Ca₆Se₃Te₂S [C2/m] by MS1 → direction-averaged hole mass m_h (harmonic mean) 0.463 m_0, mixing energy relative to Ca₂SeTe and Ca₂SeS in the R3̄m structure 19.09 meV atom⁻¹
ordered CaRhAs₀.₅P₀.₅ [Pmc2₁] by r²SCAN → ε″ (interband, 0.5 eV) 23, ε″ (interband, 0.75 eV) 18, ε″ (interband, 1 eV) 9.5, ε″ (interband, 1.25 eV) 12, ε″ (interband, 1.5 eV) 15, ε″ (interband, 2 eV) 14
Tl₃Mg₂PaTe₆ [C2/m] by r2SCAN+rVV10 → average atomic basin volume of thallium from Bader analysis 31.7 Å3, average atomic basin volume of magnesium from Bader analysis 7.0 Å3, average atomic basin volume of protactinium from Bader analysis 22.1 Å3, average atomic basin volume of tellurium from Bader analysis 42.9 Å3
GaP(110) (F4̄3m) on Pb₂O₃(100) (P2₁/c) by r2SCAN+rVV10 with HSE06 band edges → VBM of GaP relative to Pb₂O₃ 0.38 eV, CBM of GaP relative to Pb₂O₃ 0.61 eV